{"compound": "cubic Cr3B7O13Br boracite", "method": "r²SCAN+U shifted to the HSE06 gap", "long-wavelength refractive index": 1.77, "high-frequency relative permittivity": 3.15, "refractive index at 589 nm": 1.79, "Abbe number (νd)": 59, "direct-transition absorption onset at α = 1 × 10⁴ cm⁻¹ [eV]": 4.38, "calculated onset energy in excess of the band gap Eg [eV]": 0.04}
{"compound": "ZrAg2BaF8", "space_group": "P2/m", "method": "r²SCAN shifted to the HSE06 gap", "long-wavelength refractive index": 1.58, "high-frequency relative permittivity": 2.49, "refractive index at 589 nm": 1.59, "long-wavelength refractive-index anisotropy": 0.034, "birefringence at 589 nm": 0.035, "Abbe number (νd)": 62}
{"compound": "CsK2At3", "space_group": "P-3m1", "method": "r²SCAN shifted to the HSE06 gap + spin-orbit coupling", "long-wavelength refractive index": 1.84, "high-frequency relative permittivity": 3.37, "refractive index at 589 nm": 1.91, "long-wavelength refractive-index anisotropy": 0.007, "birefringence at 589 nm": 0.009, "Abbe number (νd)": 14}
{"compound": "indium oxyfluoride", "space_group": "Fddd", "method": "r²SCAN shifted to the HSE06 gap", "long-wavelength refractive index": 1.80, "high-frequency relative permittivity": 3.25, "refractive index at 589 nm": 1.84, "long-wavelength refractive-index anisotropy": 0.022, "birefringence at 589 nm": 0.026, "Abbe number (νd)": 29}
{"compound": "ReNaK2Cs2O6", "space_group": "C2/m", "method": "r²SCAN shifted to the HSE06 gap", "long-wavelength refractive index": 1.96, "high-frequency relative permittivity": 3.85, "refractive index at 589 nm": 2.04, "long-wavelength refractive-index anisotropy": 0.053, "birefringence at 589 nm": 0.062, "Abbe number (νd)": 16}
{"compound": "Ta2Na2SeS3", "space_group": "P3m1", "method": "r²SCAN shifted to the HSE06 gap", "long-wavelength refractive index": 3.19, "high-frequency relative permittivity": 10.2, "refractive index at 589 nm": 4.37, "long-wavelength refractive-index anisotropy": 0.749, "birefringence at 589 nm": 1.760, "direct-transition absorption onset at α = 1 × 10⁴ cm⁻¹ [eV]": 1.80}
{"compound": "Bi3Sr5N", "space_group": "I4/mcm", "method": "r²SCAN+rVV10 shifted to the HSE06 gap", "long-wavelength refractive index": 3.15, "high-frequency relative permittivity": 9.89, "refractive index at 589 nm": 3.52, "long-wavelength refractive-index anisotropy": 0.172, "birefringence at 589 nm": 0.294, "direct-transition absorption onset at α = 1 × 10⁴ cm⁻¹ [eV]": 1.09}
{"compound": "Li2MgH4", "space_group": "Pbam", "method": "r²SCAN shifted to the HSE06 gap", "long-wavelength refractive index": 1.81, "high-frequency relative permittivity": 3.29, "refractive index at 589 nm": 1.86, "long-wavelength refractive-index anisotropy": 0.044, "birefringence at 589 nm": 0.050, "Abbe number (νd)": 24}
{"compound": "CeSrRb2O4", "space_group": "P2/m", "method": "r²SCAN shifted to the HSE06 gap", "long-wavelength refractive index": 1.84, "high-frequency relative permittivity": 3.37, "refractive index at 589 nm": 1.88, "long-wavelength refractive-index anisotropy": 0.130, "birefringence at 589 nm": 0.144, "Abbe number (νd)": 30}
{"compound": "Ag2CeBa2Se5", "space_group": "C2/m", "method": "r²SCAN+rVV10 shifted to the HSE06 gap", "long-wavelength refractive index": 2.63, "high-frequency relative permittivity": 6.94, "refractive index at 589 nm": 3.28, "long-wavelength refractive-index anisotropy": 0.135, "birefringence at 589 nm": 0.551, "direct-transition absorption onset at α = 1 × 10⁴ cm⁻¹ [eV]": 1.63}
{"compound": "FeLi4SbO6", "space_group": "C2", "method": "r²SCAN+U shifted to the HSE06 gap", "long-wavelength refractive index": 1.88, "high-frequency relative permittivity": 3.53, "refractive index at 589 nm": 1.92, "long-wavelength refractive-index anisotropy": 0.066, "birefringence at 589 nm": 0.075, "Abbe number (νd)": 30}
{"compound": "SnGe2S6", "space_group": "C2/c", "method": "r²SCAN+rVV10 shifted to the HSE06 gap", "long-wavelength refractive index": 2.44, "high-frequency relative permittivity": 5.94, "refractive index at 589 nm": 2.60, "long-wavelength refractive-index anisotropy": 0.131, "birefringence at 589 nm": 0.137, "Abbe number (νd)": 11}
{"compound": "Na3CsI4", "space_group": "Cmmm", "method": "r²SCAN shifted to the HSE06 gap + spin-orbit coupling", "long-wavelength refractive index": 1.81, "high-frequency relative permittivity": 3.28, "refractive index at 589 nm": 1.86, "long-wavelength refractive-index anisotropy": 0.011, "birefringence at 589 nm": 0.012, "Abbe number (νd)": 23}
{"compound": "Pb2Na2CsBr7", "space_group": "I4/mmm", "method": "r²SCAN+rVV10 shifted to the HSE06 gap", "long-wavelength refractive index": 2.06, "high-frequency relative permittivity": 4.23, "refractive index at 589 nm": 2.21, "long-wavelength refractive-index anisotropy": 0.069, "birefringence at 589 nm": 0.145, "direct-transition absorption onset at α = 1 × 10⁴ cm⁻¹ [eV]": 2.61}
{"compound": "CrPbLi4O6", "space_group": "C2", "method": "r²SCAN shifted to the HSE06 gap", "long-wavelength refractive index": 2.09, "high-frequency relative permittivity": 4.36, "refractive index at 589 nm": 2.20, "long-wavelength refractive-index anisotropy": 0.239, "birefringence at 589 nm": 0.350, "direct-transition absorption onset at α = 1 × 10⁴ cm⁻¹ [eV]": 2.74}
{"compound": "Bi3Se2S2Cl", "space_group": "C2/m", "method": "r²SCAN+rVV10 shifted to the HSE06 gap", "long-wavelength refractive index": 3.63, "high-frequency relative permittivity": 13.1, "refractive index at 589 nm": 4.30, "long-wavelength refractive-index anisotropy": 0.199, "birefringence at 589 nm": 0.641, "direct-transition absorption onset at α = 1 × 10⁴ cm⁻¹ [eV]": 1.46}
{"compound": "MnLiRbI4", "space_group": "I-4", "method": "r²SCAN+U+rVV10 shifted to the HSE06 gap", "long-wavelength refractive index": 1.83, "high-frequency relative permittivity": 3.35, "refractive index at 589 nm": 1.88, "long-wavelength refractive-index anisotropy": 0.093, "birefringence at 589 nm": 0.105, "Abbe number (νd)": 23}
{"compound": "Tb2SrSe4", "space_group": "Pnma", "method": "r²SCAN+rVV10 shifted to the HSE06 gap", "long-wavelength refractive index": 2.51, "high-frequency relative permittivity": 6.31, "refractive index at 589 nm": 2.71, "long-wavelength refractive-index anisotropy": 0.057, "birefringence at 589 nm": 0.078, "direct-transition absorption onset at α = 1 × 10⁴ cm⁻¹ [eV]": 2.83}
{"compound": "Mg3CaSi3O10", "space_group": "P-1", "method": "r²SCAN shifted to the HSE06 gap", "long-wavelength refractive index": 1.66, "high-frequency relative permittivity": 2.76, "refractive index at 589 nm": 1.67, "long-wavelength refractive-index anisotropy": 0.013, "birefringence at 589 nm": 0.014, "Abbe number (νd)": 70}
{"compound": "KCaTiBr6", "space_group": "C2/c", "method": "r²SCAN+U+rVV10 shifted to the HSE06 gap", "long-wavelength refractive index": 1.80, "high-frequency relative permittivity": 3.23, "refractive index at 589 nm": 1.85, "long-wavelength refractive-index anisotropy": 0.032, "birefringence at 589 nm": 0.039, "direct-transition absorption onset at α = 1 × 10⁴ cm⁻¹ [eV]": 2.80}
{"compound": "C3H6KO7P", "space_group": "P212121", "method": "r²SCAN+rVV10 shifted to the HSE06 gap", "long-wavelength refractive index": 1.52, "high-frequency relative permittivity": 2.30, "refractive index at 589 nm": 1.53, "long-wavelength refractive-index anisotropy": 0.059, "birefringence at 589 nm": 0.062, "Abbe number (νd)": 78}
{"compound": "PbCl6F2", "space_group": "P-1", "method": "r²SCAN+rVV10 shifted to the HSE06 gap", "long-wavelength refractive index": 1.89, "high-frequency relative permittivity": 3.59, "refractive index at 589 nm": 2.03, "long-wavelength refractive-index anisotropy": 0.419, "birefringence at 589 nm": 0.526, "direct-transition absorption onset at α = 1 × 10⁴ cm⁻¹ [eV]": 2.36}
{"compound": "C6H16GeI2P2", "space_group": "P-1", "method": "r²SCAN+rVV10 shifted to the HSE06 gap", "long-wavelength refractive index": 1.95, "high-frequency relative permittivity": 3.82, "refractive index at 589 nm": 2.03, "long-wavelength refractive-index anisotropy": 0.244, "birefringence at 589 nm": 0.327, "Abbe number (νd)": 15}
{"compound": "Ce2Tl3LiS6", "space_group": "C2/m", "method": "r²SCAN+rVV10 shifted to the HSE06 gap", "long-wavelength refractive index": 2.81, "high-frequency relative permittivity": 7.87, "refractive index at 589 nm": 3.42, "long-wavelength refractive-index anisotropy": 0.059, "birefringence at 589 nm": 0.043, "direct-transition absorption onset at α = 1 × 10⁴ cm⁻¹ [eV]": 1.86}